First-principles data

[DFT-r2SCAN] Hf2SrBaN4 (space group R-3m): volume of the unit cell (hexagonal axes) = 358.1 Å³, number of formula units Z = 3
[BLYP] Lu5Ge3 (space group P63/mcm): unit-cell volume = 385.0 Å³, number of atoms in the cell = 16
[GFN1-xTB (tight binding)] AlGaInBP4 (space group Cm): cell volume V (Z = 2) = 324.4 Å³
[DFT-r2SCAN] In24VAs7O56 (space group C2): unit cell volume (176 atoms) = 2017 Å³, volume per atom = 11.46 Å³
[DFT-r2SCAN] macedonite (PTO) (remark: doubtful: it relaxed to a cell whose proportions differ from the given one's by over 8%): volume of the conventional unit cell = 65.17 Å³, number of formula units Z = 1
[DFT-r2SCAN] HfPSe (space group Immm): volume of the conventional unit cell (12 atoms) = 226.7 Å³, volume per atom = 18.89 Å³
[DFT-PBEsol] La2CeYTi2O10 (space group Pm): unit cell volume = 231.2 Å³, number of atoms in the cell = 16
[DFT-PBEsol] HgCd3STe3 (space group P3m1): unit cell volume (8 atoms) = 254.1 Å³